Cu7FeLa6O20Sr2 [Pm] by HSE06 hybrid DFT → calculated lowest direct bandgap 1.70 eV
C12H21NO [P-1] by r2SCAN+rVV10 → formation energy relative to the convex hull 98 meV/atom, crystal binding energy relative to isolated atoms 4.45 eV/atom, mass per unit volume 1.17 g/cc
Ag2K2NpS4 [C2/m] by r2SCAN meta-GGA → effective mass of electrons along the crystallographic b axis 4.6 m_0, m_e* at 9° from the (100) plane normal 9.4 m_0, effective electron mass at 9° to the c direction 31 m_0
Ni2Cu [I4/mmm] by r2SCAN meta-GGA → intraband plasma frequency 4.81 eV, RMS Fermi velocity 4.00 ×10⁵ m/s, figure of merit ρ_0λ 9.33 ×10⁻¹⁶ Ω m², lowest plasma frequency ω_p 4.11 eV, ħω_p (max) 5.12 eV, ρλ product along the best axis 8.06 ×10⁻¹⁶ Ω m²
copper(II) metaborate [I-42d] by r2SCAN meta-GGA → elastic shear modulus 114 GPa, E 284 GPa, Poisson ratio (ν) 0.25, mass per unit volume 4.01 g/cc, modulus of hydrostatic compression 189 GPa, universal anisotropy index A^U 0.12; vs experiment: density 3.86 g/cm³ (powder)
Rb2S4Sn2Sr [C2/m] by r2SCAN+rVV10 shifted to the HSE06 gap → calculated absorption edge offset above E_g 0.14 eV, energy at which direct absorption first reaches 10 per micrometre 2.20 eV, direct optical absorption coefficient α at λ = 589 nm 8.6 per μm, ideal solar cell efficiency for a 0.5 μm thick absorber with direct absorption only 27.5 %
GeH2K3NO3 [P-1], neutral vacant H site (Va(H)) (site 2 of 2), 40-site supercell by BEEF-vdW → cell spin magnetic moment 1.001 μB, maximum local spin moment 0.546 μB
BaMnS5Y2 [I4/mcm] by r2SCAN meta-GGA → ω_max 418 cm^-1, frequency of the uppermost LO branch as q → 0 414 cm^-1, mean phonon frequency 175 cm^-1, Debye temperature from the mean phonon frequency 336 K, maximum phonon gap 75 cm^-1, ZPE 32.6 meV/atom
AsN2SiTi4 [P-6m2] by HSE12s+SOC → average volume per atom 12.3 Å³/atom
Fe2VTe4 [C2/m] by r2SCAN meta-GGA → ⟨V_Bader⟩(Fe) 13.4 Å^3, ⟨V_Bader⟩(V) 12.1 Å^3, ⟨V_Bader⟩(Te) 35.8 Å^3
CrO15P5 [P2_1/m] by r2SCAN+U+rVV10 → formation energy relative to the convex hull 117 meV/atom, mass per unit volume 2.61 g/cc
C3GaTi2Zr2 [P6_3/mmc] by r2SCAN meta-GGA → Fermi-level DOS projected onto Zr 4d orbitals (per eV per Zr atom) 0.19, Fermi-level DOS projected onto Ti 3d orbitals (per eV per Ti atom) 0.42, Fermi-level DOS projected onto Ga 4s orbitals (per eV per Ga atom) 0.022, Fermi-level DOS projected onto Ga 4p orbitals (per eV per Ga atom) 0.17, Fermi-level DOS projected onto C 2p orbitals (per eV per C atom) 0.034
YCuOSe [P4/nmm] by PET-OMat-S (machine-learned potential) (remark: without LO-TO splitting) → highest-frequency Γ mode without LO–TO splitting 509 cm^-1
film of YScO3(001) on Sb2S3(100) by r2SCAN+rVV10 with HSE06 band edges → barrier height for holes going from YScO3 to Sb2S3 -1.44 eV, barrier height for electrons going from Sb2S3 to YScO3 3.08 eV
Ga3IrSc2 [P6_3/mmc] by r2SCAN meta-GGA → elastic shear modulus 90.9 GPa, E 222 GPa, Poisson ratio (ν) 0.22, mass per unit volume 8.20 g/cc, modulus of hydrostatic compression 132 GPa, universal anisotropy index A^U 0.20
Ga2S2Te [I4_1md] by HISS+SOC → calculated E_g 3.27 eV
CFFrO3Pb [P-6m2], (11-20) face, film 5.4 angstroms in thickness by r2SCAN+rVV10 → valence band maximum below the vacuum level 5.52 eV
CaMgAu4Sn2 [R-3m] by r2SCAN meta-GGA → unscreened Drude plasma frequency ħω_p 5.09 eV, minimum unscreened ħω_p over polarizations 4.69 eV, lowest bulk plasmon energy 12.10 eV, Q_LSP (−ε′/ε″) at 633 nm 0.62, solar absorptance of an opaque sample 29 %, luminous transmittance T_lum for a 10 nm thin film 23 %
LaAuSi [Immm] by r2SCAN meta-GGA → calculated E_g (with SOC) 0.00 eV
AlIrY4 [F-43m] by r2SCAN meta-GGA → average QTAIM charge of Y 1.19 e, average QTAIM charge of Ir -2.94 e, average QTAIM charge of Al -1.64 e
InPd3 [Pm-3m], Cu on the Pd site (Cu(Pd)), substitution level 1/24 by SOGGA11 (remark: doubtful: it includes the strain energy of another functional's geometry) → ΔE_sub 0.06 eV
NaCl-type baria, vacant O site (Va(O)) by r2SCAN with HSE06 band edges (remark: further charges may be stable) → E(2+/+) - E_VBM 2.30 eV, E_CBM - E(2+/+) 1.02 eV
yttrium selenide fluoride [Cmcm] by r2SCAN meta-GGA → formation energy relative to the convex hull 12 meV/atom, crystal binding energy relative to isolated atoms 5.71 eV/atom, mass per unit volume 4.72 g/cc
BaBi2CaMg [Cmc2_1], holes by HSE06+SOC → Seebeck coefficient at 600 K and a carrier concentration of 1e+19 cm⁻³ 151 μV/K, Seebeck coefficient at 600 K and a carrier concentration of 1e+20 cm⁻³ 89 μV/K